First-principles data

Ge2 Te2 Y5 (space group Cmce, #64)
functional: r2SCAN, from the optical spectrum
plasma energy of the free electrons: 1.97 eV

Bi1 Ga1 (space group P4/nmm, #129)
functional: r2SCAN+rVV10, from the optical spectrum
plasma energy of the free electrons: 3.81 eV

Mn7C3 (space group Pnma)
functional: r2SCAN, from the optical spectrum
plasma energy of the free electrons: 1.48 eV